DFT results

r2SCAN meta-GGA run on VPd8Pt2 (space group C2/m) finished: V magnetic moment = 1.25 μB, Pt magnetic moment = -0.16 μB
r2SCAN meta-GGA run on Rh4CuGe2 (space group R-3m) finished: unscreened plasma frequency = 5.56 eV, rms band velocity at the Fermi level = 6.17 ×10⁵ m/s, ρ·λ = 10.5 ×10⁻¹⁶ Ω m², plasma frequency along the direction where it is lowest = 5.19 eV, maximum plasma frequency = 5.74 eV, product of resistivity and electron mean free path along the most favourable axis = 9.91 ×10⁻¹⁶ Ω m²
r2SCAN meta-GGA run on tetraberyllium boride (space group P4/nmm) finished: stiffness matrix element C11 = 385 GPa, stiffness matrix element C12 = -16.5 GPa, stiffness matrix element C13 = 50.4 GPa, stiffness matrix element C33 = 326 GPa, stiffness matrix element C44 = 182 GPa, stiffness matrix element C66 = 117 GPa
r2SCAN meta-GGA run on HfNi2Rh (space group P4/mmm) (remark: metallic, and in good metals electrons carry most of the heat) finished: B/G = 2.01, longitudinal speed of sound = 5.30 km s⁻¹, S-wave velocity V_S = 2.90 km s⁻¹, average elastic wave velocity v_m = 3.23 km s⁻¹, Debye temperature θ_D = 404 K, minimum lattice thermal conductivity = 1.1 W/(m·K)